First-principles data

| crystal | symmetry | theory | result |
|---|---|---|---|
| Cs2LiInH6 | R-3m | r²SCAN | cell volume (hexagonal axes, 60 atoms) 1001 Å³ |
| CeCuGeH | P-3m1 | r²SCAN | unit-cell volume (8 atoms) 126.2 Å³ |
| T′-phase La2CuO4 | - | MACE-MPA-0 (machine-learned potential) | unit cell volume (Z = 2) 205.4 Å³ |
| GeSc2Te4 | Cmme | GGA-PBEsol | unit-cell volume 778.1 Å³; number of atoms in the cell 28; volume per atom 27.79 Å³ |